orthorhombic BaGe$_2$N$_5$Nb (P2$_1$2$_1$2$_1$) by DFT-r2SCAN -> cell volume V 549.0 Å³, number of atoms in the cell 36, volume per atom 15.25 Å³
NiWF6 (R-3) by BEEF-vdW -> cell volume V (hexagonal axes, Z = 3) 331.5 Å³
Zr5Re24 (I-43m) by DFT-r2SCAN -> volume of the unit cell (Z = 2) 923.9 Å³, volume per atom 15.93 Å³
orthorhombic GaMgRu (Pmmm) by optB88-vdW -> unit cell volume (Z = 1) 54.96 Å³, volume per atom 18.32 Å³
Be2ZrTiTe2 (Amm2) by r2SCAN+rVV10 -> conventional cell volume 234.5 Å³, number of formula units Z 2
triclinic BaCrO$_7$P$_2$ (P$\bar{1}$) by DFT-PBEsol -> cell volume 289.9 Å³, number of atoms in the cell 22, volume per atom 13.18 Å³
rhombohedral CdPb$_3$Se$_4$ (R$\bar{3}$m) by DFT-PBEsol -> volume of the unit cell (hexagonal axes) 643.0 Å³, number of formula units Z 3
tetragonal Co$_4$Mo$_5$Nb (P4/mmm) by DFT-PBEsol (remark: doubtful: the cells may be in different spin or electronic states, so their differences needn't come from the stated change) -> unit cell volume (Z = 1) 134.9 Å³, volume per atom 13.49 Å³
cubic Hf$_3$MgN$_4$ (Pm$\bar{3}$m) by DFT-PBEsol -> conventional cell volume 89.12 Å³, number of atoms in the cell 8
tetragonal AgBa$_2$NZn (P4/mmm) by DFT-r2SCAN -> cell volume (5 atoms) 130.0 Å³, volume per atom 26.00 Å³
tetragonal Al$_2$InN$_4$Sc (P4mm) by SevenNet-l3i5+D3(BJ) (machine-learned potential) -> cell volume 82.55 Å³, number of formula units Z 1
cubic CaLaZn$_2$ (Fm$\bar{3}$m) by DFT-r2SCAN -> volume of the conventional unit cell (16 atoms) 406.9 Å³
cubic double perovskite MnO$_6$Sr$_2$Te by DFT-r2SCAN -> volume of the unit cell (40 atoms) 518.4 Å³
tetragonal CuLiMgS$_4$Sn (I$\bar{4}$) by DFT-r2SCAN -> unit cell volume 340.6 Å³, number of formula units Z 2
DyTaO4 (P2/c) by DFT-r2SCAN (remark: not the ground state) -> unit cell volume (12 atoms) 148.1 Å³
cubic Ba$_2$O$_6$SbTa (Fm$\bar{3}$m) by TPSS -> volume of the conventional unit cell (40 atoms) 621.2 Å³
monoclinic Ga$_2$InN$_5$Sc$_2$ (Cm) by PET-OMAD-S+D3(BJ) (machine-learned potential) -> unit cell volume 211.6 Å³, number of formula units Z 2
BaMgYWO6 (Cm) by MACE-MPA-0 (machine-learned potential) -> volume of the unit cell (Z = 2) 279.8 Å³
rhombohedral CCdTi$_2$ (R3m) by DFT-r2SCAN -> conventional cell volume (hexagonal axes, 12 atoms) 179.5 Å³
rhombohedral CoMnO$_6$Sn$_2$ (R3) by SevenNet-l3i5 (machine-learned potential) (remark: not the ground state) -> unit-cell volume (hexagonal axes) 364.1 Å³, number of atoms in the cell 30
trigonal Cu$_2$MgPd$_3$ (P$\bar{3}$m1) by DFT (LDA) -> volume of the conventional unit cell (Z = 1) 79.25 Å³
tetragonal aurous bromide (P4/nmm) by DFT-r2SCAN -> volume of the conventional unit cell (4 atoms) 107.1 Å³
orthorhombic BFe$_3$Mn (Cmcm) by DFT-r2SCAN -> unit cell volume (Z = 4) 213.4 Å³
NaCl-type strontium monosulfide by DFT-PBEsol -> cell volume (8 atoms) 212.6 Å³, volume per atom 26.57 Å³